Calculated properties

Calculations on 15R-SiC (#160) with PBE+D4 yield a conventional cell volume (hexagonal axes, 30 atoms) of 308.9 Å³.

Calculations on cubic NiGdSb with MACE-MPA-0 (machine-learned potential) yield a conventional cell volume of 263.8 Å³ and a number of formula units Z of 4.

With r2SCAN+U, we obtain for hexagonal MoO3 (#173) a conventional cell volume of 97.60 Å³ and a number of formula units Z of 2.

With DFT-PBEsol, we obtain for monoclinic NiCoGeSi (#11) a conventional cell volume of 98.01 Å³ and a number of atoms in the cell of 8.

With DFT-r2SCAN, we obtain for Ti3AgN (Pm-3m) a conventional cell volume of 70.65 Å³ and a number of atoms in the cell of 5.

With DFT-HSE06, we obtain for rhombohedral TlNi2Fe2 (#166) a conventional cell volume (hexagonal axes, Z = 3) of 210.0 Å³ and a volume per atom of 14.00 Å³.

With WC, we obtain for tetragonal MoSc2O6 (#121) a conventional cell volume (18 atoms) of 216.2 Å³.

With DFT-r2SCAN, we obtain for tetragonal AuPtCa4 (#123) a conventional cell volume (6 atoms) of 176.1 Å³.

Calculations on tetragonal Zn2OCN2 (#115) with r2SCAN+rVV10 yield a conventional cell volume (Z = 1) of 73.80 Å³.

With HISS, we obtain for tetragonal SnPd5Mg (#123) a conventional cell volume of 118.2 Å³ and a number of atoms in the cell of 7.

With DFT-PBEsol, we obtain for B2 AuY a conventional cell volume of 44.75 Å³ and a number of formula units Z of 1.

Calculations on NiAs-type RhBi (P63/mmc) with DFT-PBEsol yield a conventional cell volume of 87.14 Å³, a number of atoms in the cell of 4 and a volume per atom of 21.78 Å³.

Calculations on Na2MnVO4 (Pc) with DFT-r2SCAN yield a conventional cell volume of 222.7 Å³ and a number of atoms in the cell of 16.

Calculations on hexagonal PdVSi (#194) with DFT-PBEsol yield a conventional cell volume of 80.19 Å³ and a number of atoms in the cell of 6.

With MACE-MPA-0 (machine-learned potential), we obtain for Mg2CdHgSeTe3 (Pm) a conventional cell volume of 272.2 Å³ and a number of atoms in the cell of 8.

Calculations on orthorhombic NiTiSi2 (#31) with DFT-r2SCAN yield a conventional cell volume (Z = 2) of 102.6 Å³.